First-principles data

IrRu5MoW (Amm2, orthorhombic); DFT (PBEsol); volume of the conventional unit cell 222.1 Å³; number of atoms in the cell 16
BIr$_4$ (P6$_3$/mmc); r2SCAN meta-GGA; volume of the conventional unit cell (10 atoms) 127.8 Å³
Ca$_2$P$_2$PdZn (P-6m2); DFT (PBEsol); volume of the conventional unit cell 117.1 Å³; number of atoms in the cell 6
Hf$_2$MoPt (Fm-3m); MACE-MPA-0 (machine-learned potential); volume of the conventional unit cell 285.4 Å³; number of atoms in the cell 16; volume per atom 17.84 Å³
ScAgCr2O8 (I-4m2); DFT (PBEsol); volume of the conventional unit cell 292.0 Å³; number of formula units Z 2
Ca6SSe3Te2 (C2/m); PET-OMAD-S (machine-learned potential); volume of the conventional unit cell 640.5 Å³; number of atoms in the cell 24
AsB$_5$N$_4$ (Imm2); GFN1-xTB (tight binding); volume of the conventional unit cell 145.1 Å³; number of atoms in the cell 20
HgInPSe (R3m); r2SCAN meta-GGA; volume of the conventional unit cell (hexagonal axes) 328.6 Å³; number of formula units Z 3